Computed values

W4Pt4Ag3Au (space group I4mm) by PET-MAD-S 1.6 (machine-learned potential) -> volume of the conventional unit cell 386.8 Å³, number of formula units Z 2, volume per atom 16.11 Å³